When Ba2As (space group I4/mmm) is calculated with HSE06, the unit cell volume is 459.0 Å³ and the number of formula units Z is 4. When Sr<sub>2</sub>LuWO<sub>6</sub> (space group No. 12) is calculated with PBEsol, the unit cell volume is 268.1 Å³ and the number of atoms in the cell is 20.